[LDA] Sc2GeC (space group R3m): near-Fermi-level density of states (DOS, window half-width ≈ 0.2 eV) = 0.332 states/eV per atom, average vF = 5.070 10⁵ m/s
[r2SCAN+rVV10] orthorhombic La5 P4 S1 (space group Immm): K0 = 80 GPa
[HSE06 + spin-orbit coupling] orthorhombic La-Co-Al compound LaCoAl4 (space group Pmma), positive charge carriers (holes): S (900 K, doping 1e+18 cm⁻³) = -11 μV/K, S (900 K, doping 1e+19 cm⁻³) = -11 μV/K, S (900 K, doping 1e+20 cm⁻³) = -6 μV/K, S (900 K, doping 1e+21 cm⁻³) = 34 μV/K
[r2SCAN+rVV10] Cs3ZnCl5 (space group I4/mcm): computed band gap = 5.1 eV
[GGA-PBEsol] tetragonal Nb-Co-Cu compound Nb2CoCu (space group I4/mmm), uniaxial strain ∥ [110]: +1.5%: volume per atom = 14 A^3/atom
[r2SCAN with HSE06 band edges] rhombohedral ordered Mg0.5Cd0.5O (space group R3m), V_{O}, position 3a, x/a = 0, y/b = 0, z/c = 0.89 (remark: further charges may be stable): zero-phonon line (ZPL) for electron capture at q = +1 = 1.14 eV, reorganisation energy λ for electron capture by a centre of charge +1 = 0.47 eV, mean energy of the phonons coupled to electron capture by a center of charge +1 = 40 meV, Huang–Rhys factor S (lower bound, electron capture, q = +1) = 11.8, classical electron capture barrier ΔEb (initial charge +1) = 0.24 eV, emission maximum assuming radiative electron capture by a center of charge +1 = 0.67 eV
[r²SCAN] orthorhombic ruthenium copper phosphide (RuCuP) (space group Pmn2_1): G-modulus = 63.8 GPa, Young's modulus E = 170 GPa, Poisson coefficient = 0.33, calculated density = 7.75 g cm⁻³, bulk modulus (K) = 161 GPa, universal anisotropy factor AU = 0.61
[HSE06] orthorhombic F3 Na1 O1 Sn1 (space group Pnma): ΔHf = -2.4 eV per atom
[r2SCAN+U and HSE06] CaAg2CoF6 (space group P21/c): static relative permittivity = 8
[LDA] monoclinic ordered Al1.5Ga0.5Se3 (space group Cm): ΔHf = -0.8 eV per atom
[GGA-PBEsol] tetragonal zirconium nickel copper silicide (ZrNiCuSi2) (space group I-4m2), uniaxial strain ∥ [100]: -2.4%: lowest optical phonon frequency at Γ (imaginary shown as negative) = 169.3 cm⁻¹
[r2SCAN with HSE06 band edges] tetragonal KBH4, Ca_{K}, in equilibrium with the competing phases the host would decompose into (remark: further charges may be stable): ΔEf(q = +1) with the Fermi energy at the VBM = -3.41 eV, ΔEf(q = 0) with the Fermi energy at the VBM = 2.43 eV